{"formula": "β-Al₀.₇₅Ga₁.₂₅O₃–β-Al₁.₂₅In₀.₂₅Ga₀.₅O₃ heterointerface, pseudomorphic on β-Ga₂O₃(2̄01)", "xc": "a dielectric-dependent hybrid+SOC", "electron barrier from the first layer into the second [eV]": 0.205, "calculated first layer's gap [eV]": 5.73, "calculated second layer's gap [eV]": 5.96}
{"formula": "Ge–Si₀.₂₈₁₂₅Ge₀.₅₉₃₇₅Sn₀.₁₂₅ heterointerface, pseudomorphic on Ge(001)", "xc": "HSE06+SOC", "electron barrier from the first layer into the second [eV]": 0.019, "hole barrier from the first layer into the second [eV]": 0.028, "calculated first layer's gap [eV]": 0.716, "calculated second layer's gap [eV]": 0.763}
{"formula": "AlN/Al0.125Ga0.875N on Al0.0625Ga0.9375N(0001)", "xc": "HSE06+SOC", "electron barrier from the first layer into the second [eV]": -1.218, "calculated first layer's gap [eV]": 5.115, "calculated second layer's gap [eV]": 3.478}
{"formula": "InAs₀.₁₂₅P₀.₈₇₅–InP heterointerface, pseudomorphic on InP(001)", "xc": "HSE06+SOC", "electron barrier from the first layer into the second [eV]": 0.058, "hole barrier from the first layer into the second [eV]": 0.092, "calculated first layer's gap [eV]": 1.234, "calculated second layer's gap [eV]": 1.384}
{"formula": "In₀.₁₈₇₅Al₀.₈₁₂₅As–In₀.₅Ga₀.₅P heterointerface, pseudomorphic on GaAs(001)", "xc": "HSE06+SOC", "electron barrier from the first layer into the second [eV]": -0.002, "hole barrier from the first layer into the second [eV]": 0.094, "calculated first layer's gap [eV]": 1.848, "calculated second layer's gap [eV]": 1.940}
{"formula": "PbTiO3/CaZrO3 on CaZrO3(001)", "xc": "a dielectric-dependent hybrid+SOC", "remark": "this method failed a lab check: barrier for electrons", "electron barrier from the first layer into the second [eV]": 2.281}
{"formula": "Hg₀.₃₁₂₅Mg₀.₆₈₇₅Te–Cd₀.₈₁₂₅Mg₀.₁₈₇₅Te heterointerface, pseudomorphic on CdTe(001)", "xc": "HSE06+SOC", "electron barrier from the first layer into the second [eV]": 0.090, "hole barrier from the first layer into the second [eV]": -0.104, "calculated first layer's gap [eV]": 1.568, "calculated second layer's gap [eV]": 1.555}
{"formula": "In₀.₇₅Al₀.₁₈₇₅Ga₀.₀₆₂₅As–In₀.₂₅Al₀.₇₅Sb heterointerface, pseudomorphic on In₀.₈₇₅Al₀.₁₂₅As(001)", "xc": "HSE06+SOC", "electron barrier from the first layer into the second [eV]": 1.05, "hole barrier from the first layer into the second [eV]": -0.553, "calculated first layer's gap [eV]": 0.651, "calculated second layer's gap [eV]": 1.14}
{"formula": "AlAs0.5625P0.4375/GaP on GaP(001)", "xc": "HSE06+SOC", "electron barrier from the first layer into the second [eV]": 0.564, "hole barrier from the first layer into the second [eV]": -0.151, "calculated first layer's gap [eV]": 1.806, "calculated second layer's gap [eV]": 2.218}
{"formula": "GaAs/In0.1875Al0.8125As0.625P0.375 on GaAs(001)", "xc": "HSE06+SOC", "electron barrier from the first layer into the second [eV]": 0.124, "hole barrier from the first layer into the second [eV]": 0.584, "calculated first layer's gap [eV]": 1.304, "calculated second layer's gap [eV]": 2.012}
{"formula": "MgS–Zn₀.₄₃₇₅Cd₀.₅₆₂₅S heterointerface, pseudomorphic on GaAs(001)", "xc": "HSE06+SOC", "electron barrier from the first layer into the second [eV]": -1.116, "hole barrier from the first layer into the second [eV]": -0.909, "calculated first layer's gap [eV]": 4.534, "calculated second layer's gap [eV]": 2.510}
{"formula": "La₀.₅Bi₀.₅Ga₀.₇₅In₀.₂₅O₃–LaGaO₃ heterointerface, pseudomorphic on La₀.₅Bi₀.₅Ga₀.₇₅In₀.₂₅O₃(001)", "xc": "a dielectric-dependent hybrid+SOC", "remark": "this method failed a lab check: barrier for electrons", "electron barrier from the first layer into the second [eV]": 0.917}
{"formula": "Ge–ZnS₀.₂₅Se₀.₅Te₀.₂₅ heterointerface, pseudomorphic on GaAs(110)", "xc": "HSE06+SOC", "remark": "this method failed a lab check: barrier for electrons", "electron barrier from the first layer into the second [eV]": 0.080}
{"formula": "In₀.₂₅Al₀.₃₇₅Ga₀.₃₇₅As–In₀.₃₁₂₅Ga₀.₆₈₇₅As heterointerface, pseudomorphic on InP(110)", "xc": "HSE06+SOC", "electron barrier from the first layer into the second [eV]": -0.399, "hole barrier from the first layer into the second [eV]": -0.169, "calculated first layer's gap [eV]": 1.105, "calculated second layer's gap [eV]": 0.537}
{"formula": "ZnSe₀.₆₈₇₅Te₀.₃₁₂₅–Ge₀.₈₇₅Sn₀.₁₂₅ heterointerface, pseudomorphic on AlAs₀.₈₁₂₅Sb₀.₁₈₇₅(110)", "xc": "HSE06+SOC", "remark": "this method failed a lab check: barrier for electrons", "electron barrier from the first layer into the second [eV]": -0.375}
{"formula": "Si0.46875Ge0.53125/Si0.875Sn0.125 on Si0.21875Ge0.78125(001)", "xc": "HSE06+SOC", "electron barrier from the first layer into the second [eV]": -0.178, "hole barrier from the first layer into the second [eV]": 0.113, "calculated first layer's gap [eV]": 0.820, "calculated second layer's gap [eV]": 0.754}